Simulation summary

compound; space group; functional; result
SnGeSi2O8; P3; DFT (PBEsol); volume of the unit cell (12 atoms) 218.5 Å³
Ni2H; P-3m1; DFT (r2SCAN); "volume of the unit cell 22.98 Å³; number of atoms in the cell 3; volume per atom 7.660 Å³"
AlInN2; P3m1; PET-MAD-S 1.6 (machine-learned potential); volume of the unit cell (4 atoms) 51.50 Å³
YW2O6; Pmc21; DFT (r2SCAN); "volume of the unit cell 227.9 Å³; number of atoms in the cell 18; volume per atom 12.66 Å³"